First-principles data

Calculations on interstitial Li in MgCN2 [P63/mmc] with r2SCAN with HSE06 band edges (remark: further charges may be stable) yield a N_unpaired (q = +1) of 0.00 and a N_unpaired (q = 0) of 1.
Calculations on the V_{Na} defect in H6 Li1 N3 Na2 [P42/m] (Wyckoff position 2a (0, 0, 0)) with r2SCAN with HSE06 band edges (remark: further charges may be stable) yield a N_unpaired (q = 0) of 1 and a N_unpaired (q = -1) of 0.00.